DFT results

r²SCAN run on beryllium diphosphide in C2/c finished: temperature derivative of the valence band maximum energy at room temperature without thermal expansion = 0.13 meV/K, zero-point renormalization of the valence band maximum at fixed lattice parameters = 50 meV, electron–phonon renormalisation of the valence band maximum at room temperature with fixed lattice parameters = 70 meV
r²SCAN run on Mg2GaO2(BO3) in Pbam finished: temperature derivative of the valence band maximum energy at room temperature without thermal expansion = 0.44 meV/K, zero-point renormalization of the valence band maximum at fixed lattice parameters = 420 meV, electron–phonon renormalisation of the valence band maximum at room temperature with fixed lattice parameters = 484 meV
r²SCAN run on SrCa2O3 in P-3m1 finished: temperature derivative of the valence band maximum energy at room temperature without thermal expansion = 0.25 meV/K, zero-point renormalization of the valence band maximum at fixed lattice parameters = 228 meV, electron–phonon renormalisation of the valence band maximum at room temperature with fixed lattice parameters = 258 meV
r²SCAN run on Ba2 O3 Zn1 in C2/c finished: temperature derivative of the valence band maximum energy at room temperature without thermal expansion = 0.37 meV/K, zero-point renormalization of the valence band maximum at fixed lattice parameters = 265 meV, electron–phonon renormalisation of the valence band maximum at room temperature with fixed lattice parameters = 328 meV
r²SCAN run on Cu2BeSnS4 in I-42m finished: fixed-lattice dE_CBM/dT at room temperature = -0.15 meV/K, conduction band edge shift due to zero-point motion in a fixed cell = -43 meV, phonon-induced CBM shift at room temperature in a fixed cell = -68 meV